First-principles data

Formula & Space group & Method & Result \\
\hline
SiSe & Cmc2$_{1}$ & vdW-DF-cx & unit-cell volume (8 atoms) 190.5 Å³; volume per atom 23.82 Å³ \\
BaAgInSn$_{2}$ & Imm2 & r²SCAN+SOC & unit-cell volume (10 atoms) 287.2 Å³; volume per atom 28.72 Å³ \\
CaPt2GaSi & P4/nmm & MACE-MPA-0 (machine-learned potential) & unit-cell volume (10 atoms) 184.2 Å³ \\
CsK$_{2}$Li$_{3}$Se$_{3}$O$_{12}$ & Imm2 & r²SCAN+D3(BJ)-ATM & unit-cell volume 768.4 Å³; number of formula units Z 2; volume per atom 18.29 Å³ \\
Co5Ag6Ni & P3m1 & PET-OMat-S (machine-learned potential) & unit-cell volume 173.2 Å³; number of atoms in the cell 12 \\
In$_{2}$AlAs$_{3}$ & Cm & vdW-DF3-opt1 & unit-cell volume 266.7 Å³; number of formula units Z 2 \\
Ge$_{3}$Cl$_{2}$Br$_{4}$ & P$\bar{3}$m1 & r²SCAN+rVV10 & unit-cell volume (Z = 1) 250.3 Å³ \\
AlSb & - & r²SCAN+D4 & unit-cell volume (8 atoms) 233.4 Å³; volume per atom 29.17 Å³ \\
In$_{5}$Al & Cmmm & r²SCAN+SOC & unit-cell volume (12 atoms) 297.0 Å³ \\
Ba$_{4}$PN & P2/m & r²SCAN & unit-cell volume 258.3 Å³; number of atoms in the cell 6 \\
Sb$_{2}$OSe$_{2}$ & P4/nmm & PBE+D3(BJ) & unit-cell volume 218.6 Å³; number of atoms in the cell 10 \\
Ag$_{2}$BrICl$_{2}$ & P1 & rVV10 & unit-cell volume 336.5 Å³; number of atoms in the cell 12; volume per atom 28.04 Å³ \\